DFT results

Calculations on tetragonal Cd2 La3 Zn1 (space group P4/mmm, #123) with PBEsol yield a K0 of 51 GPa. Calculations on orthorhombic F10 Hg3 O4 S1 Ta2 (space group Fdd2, #43) with r2SCAN+rVV10 shifted to the HSE06 gap yield a static refractive index n(0) of 1.87, an ε_inf of 3.50, an index of refraction n for 589 nm light of 1.96, a long-wavelength Δn of 0.218, a birefringence at a wavelength of 589 nm of 0.305 and an Abbe's number of 12.